DFT results

InNb2Ta in P2/m, SL with (m, n) = (1, 1) by r2SCAN -> formation energy from the elements 0.2 eV per atom
melilite-type Ca2O7Si2Zn, holes by HSE06 with spin–orbit coupling -> thermoelectric power (TEP) at 600 K with doping of 1e+18 per cubic centimetre 747 μV K⁻¹, thermoelectric power (TEP) at 600 K with doping of 1e+19 per cubic centimetre 549 μV K⁻¹, thermoelectric power (TEP) at 600 K with doping of 1e+20 per cubic centimetre 352 μV K⁻¹, thermoelectric power (TEP) at 600 K with doping of 1e+21 per cubic centimetre 164 μV K⁻¹
Cr11Mo5 in Pm by r2SCAN -> shortest Cr–Cr bond length 2.59 Å, distance between the nearest molybdenum and chromium atoms 2.61 Å
cadmium hafnate in R-3 by r2SCAN -> shear modulus G 51 GPa, elastic modulus (E) 138 GPa
Cl9Mo2Rb3 in P6_3/mmc by HSE06 -> calculated E_g^dir 3.62 eV
Ba3Ho2P4S16 in Pbcn by r2SCAN (remark: 4f levels left out) -> calculated E_g^dir 2.76 eV
AgCa2Ge in P4/mmm by r2SCAN -> distance between the nearest calcium and silver atoms 3.15 Å, distance between the nearest calcium and germanium atoms 3.15 Å
AgCeCs2I6 in Fm-3m by HSE06 -> calculated E_g^dir 3.95 eV